Calculated properties

At the r²SCAN level, Ba3Cu2O10PtY2 (space group C2/m) shows an electron occupation of the 5d subshell per platinum atom of 7.6, a band center ε_5d − E_VBM of occupied Pt states of -3.91 eV, an electron occupation of the 2p subshell per oxygen atom of 5.1 and a band center ε_2p − E_VBM of occupied O states of -2.72 eV.